Computed values

According to PET-MAD-S 1.6 (machine-learned potential), α-tantalum has a unit cell volume (2 atoms) of 36.25 Å³ and a volume per atom of 18.13 Å³.

According to PBE+D3(BJ), cubic SrSnO3 (space group Pm-3m) has a unit cell volume of 69.57 Å³, a number of atoms in the cell of 5 and a volume per atom of 13.91 Å³.